{"formula": "orthorhombic Tb3Cu4Sn4", "sg": "Immm", "xc": "r2SCAN meta-GGA", "shortest Cu–Cu distance [Å]": 2.58, "shortest Cu–Sn distance [Å]": 2.61, "shortest Tb–Sn distance [Å]": 3.04}
{"formula": "UNpO5", "sg": "C2/c", "xc": "r2SCAN meta-GGA", "shortest U–O distance [Å]": 1.91, "shortest Np–O distance [Å]": 2.01}
{"formula": "orthorhombic LiH2PO3 (lithium dihydrogen phosphite)", "sg": "Pna2_1", "xc": "r2SCAN meta-GGA", "shortest H–O distance [Å]": 1.02, "shortest H–P distance [Å]": 1.40, "shortest P–O distance [Å]": 1.50, "shortest Li–O distance [Å]": 1.92}
{"formula": "Ca2FeWO6", "sg": "P1", "xc": "r2SCAN+U", "shortest W–O distance [Å]": 1.89, "shortest Fe–O distance [Å]": 2.02, "shortest Ca–O distance [Å]": 2.30}
{"formula": "La5Rh2Sn", "sg": "I4/mcm", "xc": "r2SCAN meta-GGA", "shortest La–Rh distance [Å]": 2.96, "shortest La–Sn distance [Å]": 3.46}
{"formula": "Sr3CoIrO6", "sg": "R-3c", "xc": "r2SCAN meta-GGA", "shortest Ir–O distance [Å]": 2.02, "shortest Co–O distance [Å]": 2.16, "shortest Sr–O distance [Å]": 2.46}
{"formula": "KLiMnBr6", "sg": "P312", "xc": "r2SCAN+U+rVV10", "shortest Mn–Br distance [Å]": 2.48, "shortest Li–Br distance [Å]": 2.65, "shortest K–Br distance [Å]": 3.21}
{"formula": "trigonal Ra3Bi2MgO9", "sg": "P-3m1", "xc": "r2SCAN meta-GGA", "shortest Bi–O distance [Å]": 2.07, "shortest Mg–O distance [Å]": 2.14, "shortest Ra–O distance [Å]": 2.99}
{"formula": "monoclinic Zr4Rh3Pd", "sg": "Pm", "xc": "r2SCAN meta-GGA", "shortest Zr–Rh distance [Å]": 2.61, "shortest Zr–Pd distance [Å]": 2.72}
{"formula": "monoclinic Sr3Th2PuN6", "sg": "C2/m", "xc": "r2SCAN meta-GGA", "shortest Pu–N distance [Å]": 2.41, "shortest Th–N distance [Å]": 2.48, "shortest Sr–N distance [Å]": 2.72}
{"formula": "monoclinic Cu2SnF8", "sg": "C2/m", "xc": "r2SCAN meta-GGA", "shortest Cu–F distance [Å]": 1.85, "shortest Sn–F distance [Å]": 1.97}
{"formula": "tetragonal Ca3ScGa4", "sg": "P4/mmm", "xc": "r2SCAN meta-GGA", "shortest Sc–Ga distance [Å]": 2.91, "shortest Ca–Ga distance [Å]": 3.13}
{"formula": "monoclinic Y2Zn3Ga2", "sg": "C2/m", "xc": "r2SCAN meta-GGA", "shortest Zn–Zn distance [Å]": 2.50, "shortest Zn–Ga distance [Å]": 2.57, "shortest Y–Zn distance [Å]": 2.99}
{"formula": "monoclinic SmDy3S6", "sg": "P2_1/m", "xc": "r2SCAN meta-GGA", "shortest Dy–S distance [Å]": 2.66, "shortest Sm–S distance [Å]": 2.86}
{"formula": "trigonal Cu2GeSe3 (copper germanium selenide)", "sg": "P31m", "xc": "r2SCAN meta-GGA", "shortest Cu–Se distance [Å]": 2.34, "shortest Ge–Se distance [Å]": 2.39}
{"formula": "Tl5I4Br", "sg": "Immm", "xc": "r2SCAN+rVV10", "shortest Tl–Br distance [Å]": 3.30, "shortest Tl–I distance [Å]": 3.45}
{"formula": "rhombohedral NaLi2CeCl6", "sg": "R3", "xc": "r2SCAN+U", "shortest Li–Cl distance [Å]": 2.50, "shortest Ce–Cl distance [Å]": 2.76, "shortest Na–Cl distance [Å]": 2.77}
{"formula": "cubic ScTiAl4", "sg": "F-43m", "xc": "r2SCAN meta-GGA", "shortest Al–Al distance [Å]": 2.62, "shortest Sc–Al distance [Å]": 3.07, "shortest Ti–Al distance [Å]": 3.07}
{"formula": "tetragonal Fe4Rh5", "sg": "I4/mmm", "xc": "r2SCAN meta-GGA", "shortest Fe–Rh distance [Å]": 2.61}
{"formula": "orthorhombic LaAu2Al", "sg": "Pnma", "xc": "r2SCAN meta-GGA", "shortest Au–Al distance [Å]": 2.65, "shortest La–Au distance [Å]": 3.12}
{"formula": "monoclinic Y2Cu7In3", "sg": "P2/m", "xc": "r2SCAN meta-GGA", "shortest Cu–Cu distance [Å]": 2.48, "shortest Cu–In distance [Å]": 2.59, "shortest Y–Cu distance [Å]": 2.88}
{"formula": "ZrWSi", "sg": "Pnma", "xc": "r2SCAN meta-GGA", "shortest W–Si distance [Å]": 2.53, "shortest Zr–Si distance [Å]": 2.74}
{"formula": "orthorhombic YCu3Te3", "sg": "Pnnm", "xc": "r2SCAN meta-GGA", "shortest Cu–Te distance [Å]": 2.59, "shortest Cu–Cu distance [Å]": 2.61, "shortest Y–Cu distance [Å]": 2.95}
{"formula": "triclinic Fr4FeGa3S8", "sg": "P1", "xc": "r2SCAN+rVV10", "shortest Fe–S distance [Å]": 2.28, "shortest Ga–S distance [Å]": 2.28, "shortest Fr–S distance [Å]": 3.68}